{"formula": "orthorhombic Tb₂Al₃Ge₄", "sg": "Cmce", "xc": "r2SCAN", "density of states at the Fermi level [per eV per atom]": 0.23}
{"formula": "tetragonal NbAuZn₂", "sg": "P4/mmm", "xc": "r2SCAN", "density of states at the Fermi level [per eV per atom]": 0.33}
{"formula": "La3IrIn", "sg": "Cmmm", "xc": "r2SCAN", "density of states at the Fermi level [per eV per atom]": 0.61}
{"formula": "rhombohedral MgSi₂", "sg": "R-3m", "xc": "r2SCAN", "density of states at the Fermi level [per eV per atom]": 0.24}
{"formula": "orthorhombic Sc₂ZrFe₄Si₄", "sg": "Immm", "xc": "r2SCAN", "density of states at the Fermi level [per eV per atom]": 0.49}
{"formula": "hexagonal MnFe₆P₄", "sg": "P-6m2", "xc": "r2SCAN", "density of states at the Fermi level [per eV per atom]": 0.53}
{"formula": "orthorhombic BaAuSn₂As", "sg": "Cmcm", "xc": "r2SCAN+rVV10", "density of states at the Fermi level [per eV per atom]": 0.29}
{"formula": "Ti3CuIn", "sg": "C2/m", "xc": "r2SCAN", "density of states at the Fermi level [per eV per atom]": 0.51}
{"formula": "triclinic Nb₂Ni₅Te₆", "sg": "P-1", "xc": "r2SCAN", "density of states at the Fermi level [per eV per atom]": 0.46}
{"formula": "Y2CoAl", "sg": "P4/mmm", "xc": "r2SCAN", "density of states at the Fermi level [per eV per atom]": 0.38}
{"formula": "tetragonal Ca₂Cu₃AgP₄", "sg": "P-4m2", "xc": "r2SCAN", "density of states at the Fermi level [per eV per atom]": 0.34}
{"formula": "rhombohedral Y₈GeTe₄Se₃", "sg": "R-3m", "xc": "r2SCAN+rVV10", "density of states at the Fermi level [per eV per atom]": 0.40}
{"formula": "monoclinic Co₄PdS₈", "sg": "C2/m", "xc": "r2SCAN", "density of states at the Fermi level [per eV per atom]": 0.24}
{"formula": "cubic MgIrBi", "sg": "F-43m", "xc": "r2SCAN", "density of states at the Fermi level [per eV per atom]": 0.65}
{"formula": "tetragonal MoMnPt₂", "sg": "P4/mmm", "xc": "r2SCAN", "density of states at the Fermi level [per eV per atom]": 0.38}
{"formula": "Ba4Zn3", "sg": "I4/mmm", "xc": "r2SCAN+rVV10", "density of states at the Fermi level [per eV per atom]": 0.66}
{"formula": "monoclinic Ca₃Y₂TaN₆", "sg": "C2/m", "xc": "r2SCAN", "density of states at the Fermi level [per eV per atom]": 0.56}
{"formula": "hexagonal CaY₂Ga₆", "sg": "P6/mmm", "xc": "r2SCAN", "density of states at the Fermi level [per eV per atom]": 0.37}
{"formula": "orthorhombic Fe₄Ni₅", "sg": "Immm", "xc": "r2SCAN", "density of states at the Fermi level [per eV per atom]": 0.68}
{"formula": "hexagonal Ti₂CTe", "sg": "P6₃/mmc", "xc": "r2SCAN", "density of states at the Fermi level [per eV per atom]": 0.32}
{"formula": "orthorhombic BaCuGa₃", "sg": "Cmcm", "xc": "r2SCAN", "density of states at the Fermi level [per eV per atom]": 0.38}
{"formula": "tetragonal Ti₅NbSn₂", "sg": "I4/mmm", "xc": "r2SCAN", "density of states at the Fermi level [per eV per atom]": 0.71}
{"formula": "monoclinic Ca₉In₃O₂", "sg": "C2/m", "xc": "r2SCAN", "density of states at the Fermi level [per eV per atom]": 0.32}
{"formula": "orthorhombic La₂Cu₃Ge", "sg": "Fmmm", "xc": "r2SCAN", "density of states at the Fermi level [per eV per atom]": 0.63}
{"formula": "monoclinic Sm₄Fe₃B₆", "sg": "C2/m", "xc": "r2SCAN", "density of states at the Fermi level [per eV per atom]": 0.27}
{"formula": "orthorhombic MgIn₂GaSn₂", "sg": "Ibam", "xc": "r2SCAN", "density of states at the Fermi level [per eV per atom]": 0.32}
{"formula": "tetragonal Ru₂HfAl", "sg": "P4/mmm", "xc": "r2SCAN", "density of states at the Fermi level [per eV per atom]": 0.50}
{"formula": "hexagonal La₄Au₉Al₁₃", "sg": "P-6m2", "xc": "r2SCAN", "density of states at the Fermi level [per eV per atom]": 0.38}
{"formula": "tetragonal Y₂Ni₄ZnGe₃", "sg": "P-4m2", "xc": "r2SCAN", "density of states at the Fermi level [per eV per atom]": 0.56}
{"formula": "hexagonal Hf₂PdAl₃", "sg": "P6₃/mmc", "xc": "r2SCAN", "density of states at the Fermi level [per eV per atom]": 0.59}
{"formula": "rhombohedral SrLa₂Ir", "sg": "R3m", "xc": "r2SCAN", "density of states at the Fermi level [per eV per atom]": 0.76}
{"formula": "Fe2Ni6Pt", "sg": "C2/m", "xc": "r2SCAN", "density of states at the Fermi level [per eV per atom]": 0.84}